Computed values

crystal; symmetry; case; theory; remark; (+1/−1) transition level above the valence band [eV]; (+1/−1) transition level below the conduction band [eV]
rhombohedral BaBiO3; R-3; N on O's site; hybrid DFT (HSE06); further charges may be stable; 0.55; 0.22